DFT results

Crystal	Space group	Method	Calculated lowest direct band-gap energy E_dir [eV]
Cs2AuAs	Cmcm	GW (G0W0 from HSE06)	1.947